formula	space group	system	theory	remark	result
RbKPb<sub>2</sub>Bi<sub>2</sub>	Imm2, #44	-	r²SCAN+rVV10	-	states at Fermi level with spin-orbit coupling 0.19 per eV per atom
Y<sub>2</sub>RhCu	P4/mmm, #123	-	r²SCAN	-	mean interband ε2 from 800 to 2500 nm 19
CrRu3	P63/mmc	-	SevenNet-l3i5 (machine-learned potential)	-	bulk modulus 255 GPa
Hf6PtC4Cl3	C2/m	-	r²SCAN	-	density 10.49 g/cm³; energy above competing phases 98 meV/atom; cohesive energy 6.90 eV/atom; states at Fermi level 0.17 per eV per atom
potassium nickel(IV) periodate (KNiIO<sub>6</sub>)	P312, #149	-	r²SCAN	signs depend on the cell's orientation	ions' part of the Pockels coefficient (r22) 0.96 pm/V; ions' part of the Pockels coefficient (r41) -0.11 pm/V
beta-Ga2O3	C2/m	C on O's site next to interstitial H	HSE06	C_O–H_i(+5) may not be converged; the host may rearrange around C_O–H_i(+5)	net spin moment (charge +5) 0 μB
CeEuPt<sub>2</sub>Ge<sub>4</sub>	Amm2, #38	-	r²SCAN	-	electrons per atom (filled shells, Ge 4p) 2.7; band centre from the Fermi level (filled shells, Ge 4p) -3.43 eV
Ti4Cr	I4/m	+3% biaxial strain in the (001) plane	HSE12s	-	lowest optical phonon at the zone centre (negative if imaginary) 122.2 cm⁻¹
Cr<sub>4</sub>Al<sub>3</sub>	I4/mmm, #139	-	r²SCAN	-	states at the Fermi level per eV per atom of its element (Cr 3d) 0.36; states at the Fermi level per eV per atom of its element (Al 3p) 0.076
FeCo<sub>5</sub>Ir<sub>6</sub>	P2/m, #10	-	r²SCAN	-	resistivity times mean free path along worst axis 13.3 ×10⁻¹⁶ Ω m²
Cr<sub>3</sub>Fe<sub>3</sub>GeAs<sub>2</sub>	P-62m, #189	-	r²SCAN	-	field gradient Vzz (Ge) -8.47 ×10²¹ V/m²; field gradient's asymmetry (Ge) 0.00; quadrupole coupling size (Ge) 40.1 MHz; highest NQR line (Ge) 6.69 MHz; field gradient Vzz (As) 2.31 ×10²¹ V/m²; field gradient's asymmetry (As) 0.00
MgPSe<sub>2</sub>S	C2/m, #12	-	r²SCAN+rVV10	-	bulk modulus 29 GPa
LaCu<sub>2</sub>AsN	Cmcm, #63	-	r²SCAN	-	mean interband ε2 from 800 to 2500 nm 15
Zr3Co8Ir	R3m	-	r²SCAN	-	site moments (Ir) 0.47 μB
ReIr<sub>2</sub>	Cmcm, #63	-	r²SCAN	-	permittivity at 633 nm (ε1) 4.4; permittivity at 633 nm (ε2) 35
cubic Dy<sub>2</sub>O<sub>3</sub>(110) contacted by rock-salt ThSe(100)	-	-	r²SCAN+rVV10 with HSE06 band edges	this method failed a lab check: a barrier's change between two metals on one substrate; 4f levels left out	electron barrier 0.946 eV; hole barrier 4.55 eV